Computed values

Within r2SCAN, La2MnIr3Si4 (P-4m2) is found to have a density of states at the Fermi level of 0.56 per eV per atom.
NdAlSiGe (P3m1) was studied in PBEsol, where its DOS near E_F (about ±0.4 eV) equals 1.640 states/eV per atom, its spin polarisation near the Fermi level equals 82.90 %, its maximum site-projected spin moment equals 3.280 μ_B and its excess enthalpy over a mechanical mixture of P-3m1 NdAlSi2 and P-3m1 NdAlGe2 equals 9.352 meV per atom.
Within r2SCAN, hexagonal CaH2 is found to have a m_h* (ab plane) of 0.19 m_e and an effective hole mass along the crystallographic c axis of 2.8 m_e.
Within r2SCAN, MgMnSnS4 (Imma) is found to have a shear modulus μ of 26.9 GPa, a Young's modulus E of 71.3 GPa, a Poisson's coefficient ν of 0.32, a ρ of 3.60 g cm⁻³, a bulk modulus of 67.6 GPa and a universal anisotropy index A^U of 1.3.